DFT results

r²SCAN gives rhombohedral Ca$_{3}$InNiO$_{6}$ (R-3c) (remark: another spin order may be lower) a net magnetic moment per formula unit of 1.00 μB.

r²SCAN gives tetragonal U$_{2}$Ru$_{2}$Sn (P4/mbm) a net moment of 3.28 μB/formula unit.

HSE06 gives rhombohedral NaTaN$_{2}$ (R-3m) a net moment of 0.00 μB per formula unit.

r²SCAN predicts that orthorhombic CaMgAl (Imma) has a net moment of 0.00 μB/formula unit.

r2SCAN+rVV10 predicts that RbICl4 (C2/c) has a magnetic moment of 0.00 μB/formula unit.

r²SCAN gives Ag3AmSe3 (R-3) a total magnetic moment of 6.00 μB per formula unit.

HSE06 predicts that monoclinic SrCuNiF$_{6}$ (C2) (remark: other calculations of this phase find no net moment) has a total spin moment per formula unit of 3.00 μB.

PBEsol predicts that MnFe2Ni3 (C2/m) (remark: doubtful: a reported test of magnetic order or of stability may not show what is said of it; another spin order may be lower) has a magnetic moment of 2.89 μB per formula unit.

r2SCAN+U predicts that triclinic Sr$_{15}$ZnCo$_{8}$Nb$_{8}$O$_{48}$ (P1) has a magnetic moment per formula unit of 0.00 μB.

r2SCAN+rVV10 gives Rb6Bi7Te14 (P-3m1) (remark: the magnetic order is undecided) a total magnetic moment of 0.57 μB/formula unit.

r²SCAN predicts that Co4Be3P (P4/mmm) has a magnetic moment of 0.00 μB/formula unit.

PBE+U gives orthorhombic NaBa$_{2}$Fe$_{3}$O$_{6}$ (Fmmm) a net magnetic moment of 0.00 μB per formula unit.

HSE06+D3 gives tetragonal Ag$_{3}$InGa$_{2}$S$_{6}$ (I-4) a total magnetic moment per formula unit of 0.00 μB.

PBEsol predicts that cubic Li$_{2}$PdAl (F-43m) has a total spin moment of 0.00 μB per formula unit.

r²SCAN predicts that trigonal CrNiSe$_{2}$ (P-3m1) has a net moment of 2.00 μB per formula unit.

r2SCANh gives MgGeAs2 (I-42d) a net magnetic moment of 0.00 μB/formula unit.

r2SCAN+rVV10 predicts that tetragonal Co$_{2}$FeRuS$_{5}$ (I-4) has a total spin moment per formula unit of 0.76 μB.

r²SCAN predicts that KLaW2O8 (I-4) has a total spin moment per formula unit of 0.00 μB.

r2SCAN+U gives ScV2O6 (P1) (remark: the magnetic order is undecided) a total spin moment per formula unit of 0.33 μB.

r²SCAN gives PbFCl-type NdSeF (remark: other calculations of this phase find no net moment) a magnetic moment per formula unit of 3.0 μB.

r2SCAN+rVV10 gives smithite (AgAsS$_{2}$) (C2/c) a total spin moment of 0.00 μB/formula unit.

r²SCAN gives hexagonal Ru$_{4}$SiPd (P-6m2) (remark: another spin order may be lower) a magnetic moment per formula unit of 3.15 μB.

PBE+U gives monoclinic Fe$_{5}$SbO$_{8}$ (C2) a magnetic moment of 0.00 μB per formula unit.

r²SCAN gives hexagonal gallium mononitride (GaN) (P6$_{3}$/mmc) a net magnetic moment per formula unit of 0.00 μB.